Mg2Hf2Rh3 intermetallic (R-3m) was studied in DFT (r2SCAN), where its minimum Hf–Rh interatomic distance equals 2.64 Å and its minimum Mg–Rh interatomic distance equals 2.72 Å.
Within PBEsol + spin-orbit coupling, TaNbC2 (P4/mmm) is found to have a plasma frequency of 7.8 eV, a root mean square electron velocity on the Fermi surface of 0.87 ×10⁶ m/s, a spin-summed density of states at the Fermi energy of 0.33 per eV per atom, an electron-phonon coupling parameter λep of 0.77, a transport EPC parameter of 1.00 and a λtr-weighted median phonon energy of 21 meV.
Within DFT (r2SCAN), MnNi2Ga2 intermetallic (P-3m1) is found to have a manganese 3d density of states at the Fermi energy per eV per manganese atom of 0.35, a nickel 3d density of states at the Fermi energy per eV per nickel atom of 0.37, a gallium 4s density of states at the Fermi energy per eV per gallium atom of 0.049 and a gallium 4p density of states at the Fermi energy per eV per gallium atom of 0.29.
Within DFT (r2SCAN), Ac2O2S (P-3m1) is found to have a calculated minimum direct band gap of 3.56 eV and a calculated energy gap including spin-orbit interaction of 3.36 eV.